DFT results

When La2O2(SeO3) (No. 7) is calculated with r²SCAN, the volume of the conventional unit cell (32 atoms) is 542.1 Å³.
We ran GGA-PBE on MnFe2Ni3 (P2/m) and found that its volume of the conventional unit cell is 69.88 Å³, its number of atoms in the cell is 6 and its volume per atom is 11.65 Å³.